DFT results

Within HSE06, scheelite-type CaMoO4 (I41/a) is found to have a net moment per formula unit of 0.00 μB.

Within LDA, Zr6H7 (R3m) is found to have a net moment per formula unit of 0.00 μB.